| compound | space group | functional | states at the Fermi level [per eV per atom] |
|---|---|---|---|
| Mg-Pd compound Mg3Pd5 | #55 | r²SCAN | 0.27 |
| Gd-Co-Sn compound Gd2CoSn4 | #38 | r²SCAN | 0.45 |
| Mn-Cu-Al compound MnCuAl2 | #123 | r²SCAN | 0.34 |
| barium iridium platinum germanide Ba2IrPt3Ge4 | #115 | r²SCAN | 0.50 |
| Sr-Mg-Rh compound SrMg2Rh | #63 | r²SCAN | 0.48 |
| Y7Ru2Bi2 | Imm2 | r²SCAN | 0.61 |
| Mg-Zr-Cu compound MgZr2Cu6 | #191 | r²SCAN | 0.55 |
| V5SiC2 | I4/mcm | r²SCAN | 0.39 |
| Ca-Y-Al compound Ca2YAl | #99 | r²SCAN | 0.65 |
| YZrSb2 | R-3m | r2SCAN+rVV10 | 0.56 |
| CrSbSe4 | C2/m | r2SCAN+rVV10 | 0.19 |
| AsCa4P2 | #122 | r²SCAN | 0.77 |